DFT results

At the r2SCAN+U level, CoAuO$_{2}$ (space group #166) (T = 600 K) shows a lattice thermal conductivity along the a axis of 36 W/mK, a lattice contribution to the b-axis thermal conductivity of 36 W/mK and a κ$_{L}$ along c of 19 W/mK.
According to r2SCAN, BaHf$_{4}$(PO$_{4}$)$_{6}$ (space group #148) (T = 300 K) has a lattice thermal conductivity along the a axis of 1.0 W/mK, a lattice contribution to the b-axis thermal conductivity of 1.0 W/mK and a κ$_{L}$ along c of 1.1 W/mK.